r²SCAN predicts that CaAmO(BO₃) (Pnma) has a volume of 14 Å³/atom.